First-principles data

HgBS (P-3m1) by r2SCAN+rVV10 => b-axis plasma frequency 1.83 eV, intraband plasma frequency for c-axis polarisation 0.33 eV, ω_p (maximum over directions) 1.83 eV